At the r2SCAN+rVV10 with HSE06 band edges level, ferroelectric orthorhombic HfO2(100) on top of cubic SrO(100) shows a valence offset (film less substrate) of -1.09 eV and a conduction offset (film less substrate) of 0.17 eV.
At the r2SCAN+rVV10 with HSE06 band edges level, cubic BaS(100) on top of pyrochlore Gd2Ti2O7(100) (remark: 4f levels left out) shows a valence offset (film less substrate) of 1.61 eV and a conduction offset (film less substrate) of 0.186 eV.